DFT results

Task: estimate the PBEsol result for In5N2P2Sb [No. 160].
Answer: unit cell volume (hexagonal axes) 678.9 Å³, number of formula units Z 3 and volume per atom 22.63 Å³

Q: What does r²SCAN give for LiCaBN2 [No. 129]?
A: The volume of the unit cell is 124.9 Å³, the number of atoms in the cell is 10 and the volume per atom is 12.49 Å³.

Task: estimate the r²SCAN result for Zr16GeSi7 [No. 97].
Answer: unit cell volume 935.0 Å³ and number of formula units Z 2

Q: What does OFR2 give for Ta2Nb3Au [No. 65]?
A: The volume of the conventional unit cell (Z = 2) is 209.8 Å³ and the volume per atom is 17.48 Å³.

Task: estimate the r²SCAN result for LaNpN3 [No. 74].
Answer: unit cell volume 296.8 Å³ and number of formula units Z 4

Task: estimate the PBE result for B2 CoAl [Pm-3m].
Answer: cell volume V (Z = 1) 23.20 Å³

Q: What does PBEsol give for Nb4As3P [No. 5]?
A: The cell volume V is 267.8 Å³ and the number of formula units Z is 2.

Q: What does PBEsol give for double perovskite La2FeCoO6 [No. 148]?
A: The volume of the conventional unit cell (hexagonal axes, Z = 3) is 334.7 Å³.